Simulation summary

We ran GGA-PBEsol on Al1 As3 Ga2 In1 Sb1 (Amm2, #38) and found that its volume of the conventional unit cell is 408.7 Å³ and its number of atoms in the cell is 16. When Ni2 Pb1 Sn3 Zn1 (Cm, #8) is calculated with r2SCAN+rVV10, the volume of the conventional unit cell is 553.8 Å³, the number of atoms in the cell is 28 and the volume per atom is 19.78 Å³. When IrAsTe (Pca21) is calculated with HSE, the unit-cell volume (12 atoms) is 234.8 Å³. We ran r²SCAN on BeHgCd2S4 (R3m) and found that its unit cell volume (hexagonal axes) is 543.6 Å³, its number of atoms in the cell is 24 and its volume per atom is 22.65 Å³. We ran SevenNet-l3i5 (machine-learned potential) on O4 Sc1 Ta1 (Pc, #7) and found that its cell volume V (12 atoms) is 135.0 Å³. We ran r²SCAN on chalcopyrite ZnGeP$_2$ (I-42d, #122) and found that its volume of the unit cell (Z = 4) is 318.3 Å³. When Cs1 Rb2 Se4 Ta1 (I-42m, #121) is calculated with GGA-PBEsol, the volume of the unit cell is 583.0 Å³ and the number of formula units Z is 2. We ran GGA-PBE on I3 Sr1 Tl1 (Cmcm, #63) and found that its unit cell volume is 902.2 Å³ and its number of formula units Z is 4. When Cu2 Sn2 Sr1 (I4/mmm, #139) is calculated with r²SCAN, the cell volume is 224.6 Å³, the number of formula units Z is 2 and the volume per atom is 22.46 Å³. When brannerite-type MgV$_2$O$_6$ (C2/m, #12) is calculated with r²SCAN, the conventional cell volume is 202.3 Å³ and the number of formula units Z is 2. When Ca2GeSe4 (Pnma) is calculated with r²SCAN, the volume of the conventional unit cell (Z = 4) is 814.2 Å³. When AlIn3AsSb3 (Pmm2) is calculated with HSE, the cell volume is 253.4 Å³ and the number of formula units Z is 1. When Ti4MoC5 (R-3m) is calculated with r²SCAN, the cell volume V (hexagonal axes) is 304.5 Å³ and the number of atoms in the cell is 30. When P4 Sr3 Zn2 (C2/m, #12) is calculated with r2SCAN+rVV10, the cell volume (18 atoms) is 407.0 Å³ and the volume per atom is 22.61 Å³. When Fe1 Mn4 N2 Zn1 (P-6m2, #187) is calculated with r²SCAN, the cell volume (8 atoms) is 90.96 Å³ and the volume per atom is 11.37 Å³. We ran r2SCAN+rVV10 on Sn1 Zr3 (Pm-3m, #221) and found that its unit cell volume is 88.24 Å³, its number of formula units Z is 1 and its volume per atom is 22.06 Å³. When Ti3N2O (C2/m) is calculated with r²SCAN, the unit cell volume is 230.7 Å³, the number of atoms in the cell is 24 and the volume per atom is 9.614 Å³. We ran HSE on Al3 Ga1 Mg2 S4 Se4 (P1, #1) and found that its volume of the conventional unit cell (14 atoms) is 336.1 Å³. We ran r²SCAN on Cu3 Ni3 Si2 (R-3m, #166) and found that its cell volume V (hexagonal axes, Z = 3) is 264.1 Å³. When Nb5Mn (Cmmm) is calculated with MACE-MPA-0 (machine-learned potential), the cell volume (Z = 2) is 205.0 Å³. We ran r²SCAN on Au5 Mg1 Pr3 (P6$_3$/mcm, #193) and found that its cell volume V is 429.5 Å³ and its number of formula units Z is 2. We ran r²SCAN on La1 N16 Sr7 Ti6 V2 (P4mm, #99) and found that its cell volume V is 457.3 Å³ and its number of atoms in the cell is 32. When Cr1 H2 O6 Pu1 (P-1, #2) is calculated with r²SCAN, the cell volume V is 103.2 Å³, the number of atoms in the cell is 10 and the volume per atom is 10.32 Å³. We ran r²SCAN on Ge2 La1 Rh1 Zn1 (I-4m2, #119) and found that its cell volume is 189.5 Å³ and its number of atoms in the cell is 10.